Simulation summary

r2SCAN gives a nearest-neighbor $\mathrm{Ti_{Hf}}$–$\mathrm{Sn_{Hf}}$ pair in monoclinic hafnium oxide an E(d = 4.54 Å) − E(nearest pair) for q = 0 (lowest found) of 0.04 eV. r2SCAN predicts that a nearest-neighbor $\mathrm{C_{N}}$–$\mathrm{C_{B}}$ pair in c-boron nitride has an E(d = 2.99 Å) − E(nearest pair) for q = 0 (lowest found) of 1.40 eV. r2SCAN gives F on O's site next to Li on Zn's site in wurtzite ZnO (P63mc) an E(d = 3.23 Å) − E(nearest pair) for q = 0 (lowest found) of 0.41 eV, an E(d = 3.79 Å) − E(nearest pair) for q = 0 (lowest found) of 0.45 eV and an E(d = 4.57 Å) − E(nearest pair) for q = 0 (lowest found) of 0.47 eV.